PET-OMat-S+D3(BJ) (machine-learned potential) predicts that alpha-TiNBr in Pmmn has a volume of the unit cell of 108.3 Å³ and a number of formula units Z of 2.
optB86b-vdW predicts that K3Mo10O30 in C2/m has a unit cell volume (Z = 2) of 1213 Å³.
r²SCAN+U gives Mn6VSi11O30 in P-1 a cell volume V of 473.8 Å³ and a number of formula units Z of 1.
WC gives Nb2O5 in Cmmm a conventional cell volume (Z = 2) of 193.8 Å³.
r²SCAN predicts that delta-TaNO has a conventional cell volume (12 atoms) of 156.9 Å³ and a volume per atom of 13.08 Å³.
r²SCAN predicts that rutile-type MgH2 has a unit-cell volume of 60.24 Å³ and a number of formula units Z of 2.
r²SCAN+rVV10 predicts that MgSe in I-43m has a unit cell volume (16 atoms) of 523.4 Å³.
r²SCAN predicts that VNi3Si2 in P-6m2 has a cell volume V (Z = 1) of 68.89 Å³.